DFT results

According to DFT (r2SCAN), FePtSc2 (Fm-3m, cubic) has a total magnetic moment per formula unit of 0.00 μ_B.